Simulation summary

We ran r2SCAN+rVV10 on Bi$_{2}$Sn$_{3}$In$_{2}$ (Pnnm) and found that its spectral width of the hyperbolic region is 0.00 eV, its C*$_{ab}$ is 1, its L* value is 93.2, its a* value is 0.00, its b* component in CIE L*a*b* color space is 1 and its minimum principal-axis plasma energy ħω_p,min is 4.08 eV.

We ran r²SCAN on SnPd$_{2}$Ca$_{2}$ (C2/c) and found that its spectral width of the hyperbolic region is 0.00 eV, its C*$_{ab}$ is 7, its L* value is 80, its a* value is 0.00, its b* component in CIE L*a*b* color space is 7 and its minimum principal-axis plasma energy ħω_p,min is 2.68 eV.

When Rh$_{6}$MgAs$_{4}$ (P$\bar{6}$m2) is calculated with r²SCAN, the spectral width of the hyperbolic region is 0.00 eV, the C*$_{ab}$ is 3, the L* value is 74, the a* value is 1, the b* component in CIE L*a*b* color space is -2 and the minimum principal-axis plasma energy ħω_p,min is 2.79 eV.

We ran r2SCAN+rVV10 on In$_{4}$SbTe$_{3}$ (I4/mmm) and found that its spectral width of the hyperbolic region is 0.00 eV, its C*$_{ab}$ is 8, its L* value is 77, its a* value is -1, its b* component in CIE L*a*b* color space is -8 and its minimum principal-axis plasma energy ħω_p,min is 6.02 eV.

When Sc2O (R-3m) is calculated with r2SCAN+rVV10, the spectral width of the hyperbolic region is 0.00 eV, the C*$_{ab}$ is 5, the L* value is 76, the a* value is -5, the b* component in CIE L*a*b* color space is 0.0 and the minimum principal-axis plasma energy ħω_p,min is 2.53 eV.

When BiNi$_{6}$Sc$_{12}$ (R$\bar{3}$) is calculated with r²SCAN, the spectral width of the hyperbolic region is 0.00 eV, the C*$_{ab}$ is 5, the L* value is 78, the a* value is -3, the b* component in CIE L*a*b* color space is 4 and the minimum principal-axis plasma energy ħω_p,min is 1.39 eV.